crystal & space group & case & functional & remark & electron effective mass [m0] & lab value \\
\hline
NaLiTb₂Se₄ & Imma & - & r²SCAN & - & 0.47 & - \\
C₆H₅N₃OTe & P2₁ & at 6 GPa & rVV10 & - & 1.83 & - \\
KPrP₄O₁₂ & C2/c & - & r²SCAN & - & 0.54 & - \\
NaBiMoO4(SO4) & I-4 & - & r²SCAN & - & 1.80 & - \\
PbTa₂O₆ (lead metatantalate) & C2/m & - & r²SCAN & - & 1.00 & - \\
CaZrSeO₆ & P312 & +1.6% biaxial strain in the (11-20) plane & r²SCAN & - & 0.58 & - \\
UNpO₄ & R3̄m & - & r²SCAN+U & - & 4.00 & - \\
Rb₃NiO₂ & P4₁2₁2 & - & r²SCAN & - & 5.40 & - \\
Cs2PtPo2 & Immm & - & r²SCAN+rVV10 & - & 0.53 & - \\
wurtzite cadmium telluride & - & +1.2% shear strain between [11-20] and [1-100] & mTASK & - & 0.13 & unstrained CdTe (F-43m): electron mass = 0.11 m_e (density-of-states) \\
CaAlPO & P6₃mc & - & SOGGA11 & - & 0.34 & - \\
zinc-blende ZnSe & F4̄3m & - & HSE & - & 0.13 & electron mass = 0.16 m_e (cubic) \\
BaYGa₃O₇ & Cmm2 & - & r²SCAN & - & 0.40 & - \\
Na₂TlPSe₄ & I4̄2m & - & r²SCAN & - & 2.36 & - \\
CsNa₂VSe₄ & I4̄2m & - & r²SCAN+rVV10 & - & 1.20 & - \\
Rb₂PuBr₄Cl₂ & C2/m & - & r²SCAN+rVV10 & - & 37.00 & - \\
InRuO4 & P21/c & - & r²SCAN & - & 2.10 & - \\
MgZn₂Al₂O₆ & R3m & - & r²SCAN & - & 0.33 & - \\
Zn2(SeO3)F2 & Pnma & - & r²SCAN & - & 2.90 & - \\
CdS (cadmium sulfide) & R3m & - & r²SCAN+rVV10 & - & 0.16 & CdS (phase not stated): electron mass = 0.2 m_e (isotropic) \\
Hf₂ON₂ & P2₁/m & - & r²SCAN & - & 0.57 & - \\
Ba2NiF6 & P-3m1 & - & LDA+U & doubtful & 4.41 & - \\
KCuTiBr6 & C2 & - & r²SCAN+rVV10 & - & 7.60 & - \\
AuAlS₂ & P4₂/m & - & mBJ & - & 0.77 & - \\
ordered WSe₀.₅S₁.₅ & Pm & - & r²SCAN+rVV10 & - & 0.61 & - \\
brownmillerite dicalcium aluminate & - & at 2 GPa & r²SCAN & - & 0.49 & - \\
SiNH₆F & R3m & - & r²SCAN+D3(BJ) & - & 0.61 & - \\
C₁₀H₁₈N₂S₂ & C2/c & - & r²SCAN+rVV10 & - & 2.60 & - \\
FrU(PO4)2 & P-3m1 & - & r²SCAN+U & - & 4.00 & - \\
CsRbBr2Cl4 & R-3m & 1 + 1 superlattice & r²SCAN & - & 1.17 & - \\
TiRuAl2 & F-43m & +2.25% biaxial strain in the (111) plane & vdW-DF-C09 & doubtful: the gap is so narrow that the bands may be inverted & 0.37 & - \\
Cu₂ZnSiTeS₃ & Cm & - & r²SCAN & - & 0.26 & - \\